First-principles data

| Formula | Space group | Case | Theory | Result |
|---|---|---|---|---|
| Ca$_{2}$TeO$_{5}$ | C2/c, #15 | n-type carriers | r2SCAN with spin–orbit coupling | highest power factor over relaxation time (300 K) 3.0 ×10¹⁰ W/(m K² s); highest power factor over relaxation time (600 K) 8.1 ×10¹⁰ W/(m K² s); highest power factor over relaxation time (900 K) 14 ×10¹⁰ W/(m K² s) |
| ordered Hf$_{0.5}$Zr$_{0.5}$Fe$_{2}$ | F$\bar{4}$3m, #216 | - | r2SCAN meta-GGA | states at the Fermi level 0.55 per eV per atom |
| CsClF$_{2}$ | R$\bar{3}$m, #166 | wavelength: 193 | HSE06 with independent particles, at long wavelengths | long-wave refractive index by independent particles on HSE06's bands 1.64; long-wave birefringence by independent particles on HSE06's bands 0.376 |
| TaNiGa | Cmcm | no spin | r2SCAN meta-GGA | energy of formation -0.39 eV per atom |